Simulation summary

Crystal & Space group & Theory & Reflectivity (450 nm) [%] & Reflectivity (550 nm) [%] & Reflectivity (633 nm) [%] & Reflectivity (650 nm) [%] \\
\hline
Sc4SbSe2 & Cmcm, No. 63 & r²SCAN & 28 & 42 & 46 & 46 \\
Sc4CoGa12 & Im-3m & r²SCAN & 57 & 58 & 57 & 57 \\
SnIn3Rh2Ca2 & Cm, No. 8 & r²SCAN & 46 & 45 & 51 & 53 \\
PdIrScY & F-43m, No. 216 & r²SCAN & 33 & 55 & 63 & 63 \\